{"compound": "Zr3GeO8", "space_group": "Pmmm, orthorhombic", "method": "vdW-DF-cx", "cell volume (Z = 1) [Å³]": 145.7}